Calculated properties

1. TbHoNCl3 [C2/m]: r2SCAN+rVV10 shifted to the HSE06 gap (remark: 4f levels left out) threshold energy for direct absorption of 1 per micrometer 3.86 eV, calculated optical absorption onset relative to E<sub>g</sub> 0.82 eV, threshold energy for direct absorption of 10 per micrometer 4.61 eV, direct optical absorption coefficient α at λ = 589 nm 0.00 per μm, ideal solar conversion efficiency of a 0.5 micron thick PV cell without phonon-assisted absorption 0.1 %
2. PbGe4C [P3m1], on the lattice of SnGe4C: PET-MAD-S 1.6 (machine-learned potential) frequency of the lowest Γ-point optical mode (negative values denote imaginary frequencies) 18.63 1/cm